Computed values

NiIr2O6 in #150 by r2SCAN+U -> Ni spin moment magnitude (with SOC) 1.43 μB, Ir spin moment magnitude (with SOC) 0.49 μB, spin contribution to the total magnetic moment with SOC 1.01 μB per formula unit
TlNp2Br8 in #2 by r2SCAN+U -> Np spin moment magnitude (with SOC) 3.29 μB, spin contribution to the total magnetic moment with SOC 6.76 μB per formula unit
Nb3I7Br in #8 by r2SCAN+rVV10 -> Nb spin moment magnitude (with SOC) 0.18 μB